Ba2LaAg5S6 (C2/m, monoclinic) by r2SCAN meta-GGA → electronic part of the relative permittivity (εel) 6.40, ionic part of the relative permittivity 7.71, n 2.53, birefringence magnitude 0.069, reflectance in the transparent region below the gap 0.188, electronic polarizability 51.5 Å³ per formula unit
Ba2TaVO6 (I4/mmm, tetragonal) by HSE06 hybrid DFT → electronic part of the relative permittivity (εel) 4.75, n 2.18, birefringence magnitude 0.048, reflectance in the transparent region below the gap 0.138, electronic polarizability 17.6 Å³ per formula unit